According to r2SCAN, Cu1 In3 Ni1 [Imma, no. 74] has a hull distance of 60 meV/atom, a cohesive energy of 3.24 eV per atom, a DOS at E_F of 0.30 per eV per atom, a band-structure Sommerfeld coefficient γ_band of 3.55 mJ/(mol K²) and a crystal density of 8.44 g/cc.

According to r2SCAN, La2 Pd5 Si3 [Cmc2_1, no. 36] has a hull distance of 90 meV/atom, a cohesive energy of 5.08 eV per atom, a DOS at E_F of 0.58 per eV per atom, a band-structure Sommerfeld coefficient γ_band of 13.8 mJ/(mol K²) and a crystal density of 7.77 g/cc.

At the r2SCAN level, Ag1 Cu2 Pd2 Y1 [Imm2, no. 44] shows a hull distance of 0.0 meV/atom, a cohesive energy of 4.32 eV per atom, a DOS at E_F of 0.26 per eV per atom, a band-structure Sommerfeld coefficient γ_band of 3.66 mJ/(mol K²) and a crystal density of 9.19 g/cc.

At the r2SCAN level, B2 Mg2 Rh5 Sn1 [P4/mbm, no. 127] shows a hull distance of 0.0 meV/atom, a cohesive energy of 5.26 eV per atom, a DOS at E_F of 0.21 per eV per atom, a band-structure Sommerfeld coefficient γ_band of 4.9 mJ/(mol K²), a crystal density of 8.68 g/cc and an E_form (SOC) of -0.631 eV per atom.

At the r2SCAN+rVV10 level, As1 Au1 Ba1 [P-6m2, no. 187] shows a hull distance of 14 meV/atom, a cohesive energy of 4.10 eV per atom, a DOS at E_F of 0.05 per eV per atom, a band-structure Sommerfeld coefficient γ_band of 0.36 mJ/(mol K²), a crystal density of 8.37 g/cc and an E_form (SOC) of -1.070 eV per atom.

At the r2SCAN level, Al1 Ir1 Ni1 Sc1 [F-43m, no. 216] shows a hull distance of 53 meV/atom, a cohesive energy of 5.69 eV per atom, a DOS at E_F of 0.59 per eV per atom, a band-structure Sommerfeld coefficient γ_band of 5.56 mJ/(mol K²), a crystal density of 9.31 g/cc and an E_form (SOC) of -0.834 eV per atom.

According to r2SCAN, C2 P1 Sc4 [Cmcm, no. 63] has a hull distance of 0.0 meV/atom, a cohesive energy of 5.94 eV per atom, a DOS at E_F of 0.16 per eV per atom, a band-structure Sommerfeld coefficient γ_band of 2.59 mJ/(mol K²) and a crystal density of 3.55 g/cc.

At the r2SCAN level, Pt2 Rh2 W1 [C2/m, no. 12] shows a hull distance of 49 meV/atom, a cohesive energy of 6.26 eV per atom, a DOS at E_F of 1.07 per eV per atom, a band-structure Sommerfeld coefficient γ_band of 12.65 mJ/(mol K²), a crystal density of 17.69 g/cc and an E_form (SOC) of -0.215 eV per atom.

At the r2SCAN level, La1 Y11 [P6/mmm, no. 191] shows a hull distance of 58 meV/atom, a cohesive energy of 4.05 eV per atom, a DOS at E_F of 1.08 per eV per atom, a band-structure Sommerfeld coefficient γ_band of 30.6 mJ/(mol K²) and a crystal density of 4.54 g/cc.

At the r2SCAN level, La1 Pd2 Rh1 Sn3 Y2 [Amm2, no. 38] shows a hull distance of 15 meV/atom, a cohesive energy of 4.93 eV per atom, a DOS at E_F of 0.42 per eV per atom, a band-structure Sommerfeld coefficient γ_band of 8.91 mJ/(mol K²), a crystal density of 8.20 g/cc and an E_form (SOC) of -0.979 eV per atom.

According to r2SCAN, B1 Zr2 [C2/m, no. 12] has a hull distance of 88 meV/atom, a cohesive energy of 6.30 eV per atom, a DOS at E_F of 0.40 per eV per atom, a band-structure Sommerfeld coefficient γ_band of 2.79 mJ/(mol K²) and a crystal density of 6.26 g/cc.

At the r2SCAN level, Pt2 Sc1 Zn1 [Pmmn, no. 59] shows a hull distance of 18 meV/atom, a cohesive energy of 5.25 eV per atom, a DOS at E_F of 0.37 per eV per atom, a band-structure Sommerfeld coefficient γ_band of 3.52 mJ/(mol K²), a crystal density of 13.18 g/cc and an E_form (SOC) of -1.000 eV per atom.

At the r2SCAN level, Ca2 Ir1 Rh1 Sn4 [Amm2, no. 38] shows a hull distance of 2 meV/atom, a cohesive energy of 4.38 eV per atom, a DOS at E_F of 0.34 per eV per atom, a band-structure Sommerfeld coefficient γ_band of 6.48 mJ/(mol K²), a crystal density of 7.94 g/cc and an E_form (SOC) of -0.654 eV per atom.

At the r2SCAN level, Pd3Pt4Al2 [C2/m] shows a hull distance of 54 meV/atom, a cohesive energy of 5.28 eV per atom, a DOS at E_F of 0.55 per eV per atom, a band-structure Sommerfeld coefficient γ_band of 11.70 mJ/(mol K²), a crystal density of 14.44 g/cc and an E_form (SOC) of -0.569 eV per atom.

At the r2SCAN level, Au3 Hf5 [P4/mmm, no. 123] shows a hull distance of 47 meV/atom, a cohesive energy of 5.70 eV per atom, a DOS at E_F of 0.62 per eV per atom, a band-structure Sommerfeld coefficient γ_band of 11.76 mJ/(mol K²), a crystal density of 15.35 g/cc and an E_form (SOC) of -0.464 eV per atom.

At the r2SCAN level, Co5 Ge3 Mn1 [P6_3/mcm, no. 193] shows a hull distance of 149 meV/atom, a cohesive energy of 4.30 eV per atom, a DOS at E_F of 0.39 per eV per atom, a band-structure Sommerfeld coefficient γ_band of 8.19 mJ/(mol K²) and a crystal density of 8.84 g/cc.

According to r2SCAN, Y12Fe6Ga [Im-3] has a hull distance of 101 meV/atom, a cohesive energy of 4.22 eV per atom, a DOS at E_F of 0.83 per eV per atom, a band-structure Sommerfeld coefficient γ_band of 37.2 mJ/(mol K²) and a crystal density of 5.22 g/cc.

According to r2SCAN, Hf1 Pd2 Y1 [R-3m, no. 166] has a hull distance of 96 meV/atom, a cohesive energy of 5.38 eV per atom, a DOS at E_F of 0.70 per eV per atom, a band-structure Sommerfeld coefficient γ_band of 6.56 mJ/(mol K²), a crystal density of 9.63 g/cc and an E_form (SOC) of -0.706 eV per atom.

At the r2SCAN level, Al3 Au1 Hf4 [Pmm2, no. 25] shows a hull distance of 45 meV/atom, a cohesive energy of 5.42 eV per atom, a DOS at E_F of 0.67 per eV per atom, a band-structure Sommerfeld coefficient γ_band of 12.72 mJ/(mol K²), a crystal density of 10.82 g/cc and an E_form (SOC) of -0.476 eV per atom.

According to r2SCAN+rVV10, Mn1 Se3 Sn1 [P2_1/m, no. 11] has a hull distance of 52 meV/atom, a cohesive energy of 3.59 eV per atom, a DOS at E_F of 0.35 per eV per atom, a band-structure Sommerfeld coefficient γ_band of 4.05 mJ/(mol K²), a crystal density of 5.73 g/cc and an E_form (SOC) of -0.583 eV per atom.

At the r2SCAN level, SrPt2Al5 [Immm] shows a hull distance of 15 meV/atom, a cohesive energy of 4.77 eV per atom, a DOS at E_F of 0.28 per eV per atom, a band-structure Sommerfeld coefficient γ_band of 5.36 mJ/(mol K²), a crystal density of 6.69 g/cc and an E_form (SOC) of -0.870 eV per atom.

According to r2SCAN, Rb2HgZn3F12 [P21/m] has a hull distance of 10 meV/atom, a cohesive energy of 3.23 eV per atom, a DOS at E_F of 0.29 per eV per atom, a band-structure Sommerfeld coefficient γ_band of 12.4 mJ/(mol K²), a crystal density of 4.89 g/cc and an E_form (SOC) of -2.292 eV per atom.

According to r2SCAN, Mg2AuGa [P21/m] has a hull distance of 6 meV/atom, a cohesive energy of 2.82 eV per atom, a DOS at E_F of 0.34 per eV per atom, a band-structure Sommerfeld coefficient γ_band of 3.16 mJ/(mol K²), a crystal density of 7.06 g/cc and an E_form (SOC) of -0.414 eV per atom.

According to r2SCAN+rVV10, CuNiFeTe3 [P21/m] has a hull distance of 43 meV/atom, a cohesive energy of 3.71 eV per atom, a DOS at E_F of 0.49 per eV per atom, a band-structure Sommerfeld coefficient γ_band of 6.90 mJ/(mol K²), a crystal density of 6.99 g/cc and an E_form (SOC) of -0.122 eV per atom.